DFT results

orthorhombic PbO2 in Pnnm, orthorhombic (under 4.5 GPa pressure) was studied in HISS, where its computed band gap equals 1.32 eV. In the lab, PbO2 (β, P42/mnm) at ambient pressure shows an optical gap of 1.7 eV.
monoclinic OsCs2H7 in C2/c, monoclinic was studied in hybrid DFT (HSE06), where its computed band gap equals 2.20 eV.
Within DFT (PBEsol), the (11-20) rhombohedral HfBaP2 surface in R-3m, rhombohedral (7.8 Å thin film) is found to have a computed band gap of 0.19 eV.
Within M08-SO, monoclinic V2Mg2O7 in C2/m, monoclinic is found to have a computed band gap of 7.22 eV.
Within hybrid DFT (HSE06), the (110) tetragonal CuCaAs surface in I41md, tetragonal (7.2 Å thin film) is found to have a computed band gap of 0.95 eV.
tetragonal PtW8 in I4/mmm, tetragonal (under 16 GPa pressure) was studied in GAM, where its computed band gap equals 0.00 eV.
Within TASK, rhombohedral FeTl2BiO6 in R3, rhombohedral (remark: not the ground state) is found to have a computed band gap of 1.14 eV.
Within r2SCAN+rVV10, tetragonal Sr4SbTe2Br in I4/mmm, tetragonal is found to have a computed band gap of 1.37 eV.
Within hybrid DFT (HSE06), trigonal Al7KSi2F30 in P-3, trigonal is found to have a computed band gap of 9.49 eV.
Within r2SCAN+U, orthorhombic MnSeO4 in Pnma, orthorhombic is found to have a computed band gap of 2.57 eV.
rhombohedral WZnBa2O6 in R-3m, rhombohedral was studied in hybrid DFT (HSE06), where its computed band gap equals 4.52 eV.
Within DFT (r2SCAN), tetragonal Ir3RhY2P4 in P-4m2, tetragonal is found to have a computed band gap of 0.00 eV.
tetragonal Ni2RhTa in P4/mmm, tetragonal was studied in DFT (r2SCAN), where its computed band gap equals 0.00 eV.
Within hybrid DFT (HSE06), trigonal Cd3Se2Te in P3m1, trigonal ((0001)-plane biaxial strain: -1.5%) is found to have a computed band gap of 0.91 eV.
Within hybrid DFT (HSE06), Ca9Sb2Te6 in P-31m is found to have a computed band gap of 1.28 eV.
MnGa4O8 in C2/m was studied in hybrid DFT (HSE06), where its computed band gap equals 3.30 eV.
orthorhombic YLa3P4 in Cmmm, orthorhombic was studied in hybrid DFT (HSE06), where its computed band gap equals 0.00 eV.
CaMg2S3 in Immm was studied in hybrid DFT (HSE06), where its computed band gap equals 4.13 eV.
tetragonal CrHfN in P4/nmm, tetragonal (+1% uniaxial deformation along [001]) was studied in rMS-RPBEl, where its computed band gap equals 0.00 eV.
monoclinic Al2Sr3P4 in C2/c, monoclinic was studied in hybrid DFT (HSE06), where its computed band gap equals 1.97 eV.
tetragonal GaCs2H5 in I4mm, tetragonal was studied in hybrid DFT (HSE06), where its computed band gap equals 2.74 eV.
rhombohedral GaAl6Sb3As4 in R3m, rhombohedral was studied in optB88-vdW (remark: doubtful: the gap is so narrow that the bands may be crossed or inverted), where its computed band gap equals 0.11 eV.
NiGeO4 in Cmmm was studied in hybrid DFT (HSE06), where its computed band gap equals 0.77 eV.
tetragonal ZnCs2Cl5 in P4/mmm, tetragonal was studied in DFT (r2SCAN), where its computed band gap equals 0.00 eV.